{"compound": "CaCdVO₃Te", "space_group": "P2₁", "method": "r²SCAN+rVV10", "remark": "the magnetic order is undecided", "magnetic moment [μB per formula unit]": 1.00}
{"compound": "SrMgSi₂O₆", "space_group": "P1̄", "method": "r²SCAN", "magnetic moment per formula unit [μB]": 0.00}
{"compound": "CsNiO₃", "space_group": "P6₃/mmc", "method": "r²SCAN", "net magnetic moment [μB/formula unit]": 1.0}
{"compound": "Sc₅MgAu₆", "space_group": "Immm", "method": "r²SCAN+rVV10", "M_tot per f.u. [μ_B]": 0.00}